compound & symmetry & system & method & result \\
\hline
Al0.4375Ga0.5625As0.4375P0.5625/GaAs0.0625P0.625Sb0.3125 heterostructure, (001) orientation, at the in-plane lattice constant of GaAs & - & - & HSE06 with spin–orbit coupling & conduction band offset (GaAs0.0625P0.625Sb0.3125 relative to Al0.4375Ga0.5625As0.4375P0.5625) 0.225 eV; valence band offset (Al0.4375Ga0.5625As0.4375P0.5625 relative to GaAs0.0625P0.625Sb0.3125) -0.544 eV; computed energy gap of Al0.4375Ga0.5625As0.4375P0.5625 1.841 eV; computed energy gap of GaAs0.0625P0.625Sb0.3125 1.522 eV \\
cubic RbZnF3 & - & - & r²SCAN & enthalpy of formation -2.8 eV atom⁻¹ \\
NaAg2RhCl8 & P-1 & - & r2SCAN+rVV10 & formation energy relative to the convex hull 18 meV/atom; cohesive energy of the solid 2.92 eV atom⁻¹; ρ 3.77 g cm⁻³ \\
rhombohedral CaAu4ZnIn2 & No. 166 & - & r²SCAN & wavelength at the reflectance minimum 610 nm; R at the reflectance dip 69 % \\
As2OS2 & P1 & at 300 K & r2SCAN+rVV10 & frequency below which phonons contribute 50% of κ_L in 100 nm grains 44 cm^-1; frequency below which phonons contribute 90% of κ_L in 100 nm grains 333 cm^-1 \\
orthorhombic Na2CdF4 & No. 55 & - & r²SCAN & formation energy relative to the convex hull 15 meV/atom; cohesive energy of the solid 3.70 eV atom⁻¹; ρ 4.14 g cm⁻³ \\
NaCu3Ru4O12 & Im-3 & - & r2SCAN+U & real part of the dielectric function at 633 nm 7.0; imaginary permittivity ε″ at 633 nm 6.6 \\
cubic Ni2AuGa & No. 225 & - & MACE-MPA-0 (machine-learned potential) & frequency of the lowest Γ-point optical mode (negative values denote imaginary frequencies) 136.8 cm^-1 \\
monoclinic Ba3CuPtO6 & No. 15 & - & r²SCAN & m_e* 13.00 mₑ \\
monoclinic Ba2Ge2AsP3 & No. 5 & +1.6% uniaxial strain along [001], other dimensions held & rVV10 & computed E_g (direct) 0.806 eV \\
tetragonal La4Ni3Sb8 & No. 121 & - & r2SCAN+rVV10 & free-carrier plasma energy without interband screening 3.04 eV; smallest eigenvalue of the unscreened plasma frequency tensor 1.19 eV; lowest plasmon energy 14.49 eV; α_s (opaque sample) 44 %; visible light transmittance of a 10 nm film 40 %; hyperbolic spectral bandwidth Δ(ħω) 0.00 eV \\
tetragonal Sr2MnPtO6 & No. 87 & - & r2SCAN+U & average net Bader charge per Sr atom 1.63 e; average net Bader charge per Mn atom 1.97 e; average net Bader charge per Pt atom 1.65 e; average net Bader charge per O atom -1.15 e \\
Ca2TiO4 & I4/mmm & electrons & HSE06 with spin–orbit coupling & Seebeck coefficient at 600 K and a carrier concentration of 1e+18 cm⁻³ -601 μV K⁻¹; Seebeck coefficient at 600 K and a carrier concentration of 1e+19 cm⁻³ -402 μV K⁻¹; Seebeck coefficient at 600 K and a carrier concentration of 1e+20 cm⁻³ -205 μV K⁻¹; Seebeck coefficient at 600 K and a carrier concentration of 1e+21 cm⁻³ -42 μV K⁻¹ \\
triclinic C6H8B2O4 & No. 2 & +1.2% biaxial strain in the (010) plane & HSE06+D3 & computed band gap 4.4 eV \\
Pd2CuZn3 & P-3m1 & - & r²SCAN & free-carrier plasma energy without interband screening 7.24 eV; smallest eigenvalue of the unscreened plasma frequency tensor 6.69 eV; lowest plasmon energy 12.85 eV; plasmonic quality factor −ε_1/ε_2 at 633 nm 3.5; α_s (opaque sample) 20 %; visible light transmittance of a 10 nm film 56 % \\
tetragonal ZnGa3As4 & No. 121 & - & r²SCAN & reflectance at 450 nm 32 %; reflectance at 550 nm 23 %; reflectance at 633 nm 16 %; reflectance at 650 nm 15 % \\